Computed values

Task: estimate the r²SCAN and r²SCAN+rVV10 result for Cu4ZrTe4 (copper zirconium telluride) (space group I-42m) (remark: signs depend on the cell's orientation).
Answer: ionic contribution to the electro-optic coefficient r63 -0.34 pm/V and ionic contribution to the electro-optic coefficient r41 -0.53 pm/V

Task: estimate the DFT (PBEsol) result for TaRuGe (tantalum ruthenium germanide) (space group P-6m2).
Answer: lowest zone-centre optic mode frequency (negative when imaginary) 116.4 cm-1, phonon-limited basal-plane resistivity at room temperature 29.43 μΩ-cm, c-axis ρ_e-ph at room temperature 19.49 μΩ-cm, electron-phonon coupling parameter 0.648 and electron mean free path λ (300 K) 4.527 nm

Q: What does r²SCAN with HSE06's shift give for non-crystalline lanthanum zirconium oxide (La0.84Zr0.16O1.58) (remark: a learned potential made the glass)?
A: The calculated E_g (Tauc) is 4.95 eV and the index of refraction at 633 nm is 2.098.

Q: What does r2SCAN meta-GGA give for CuAs2Te (space group C2/m)?
A: The elastic stiffness C46 is -7.5 GPa.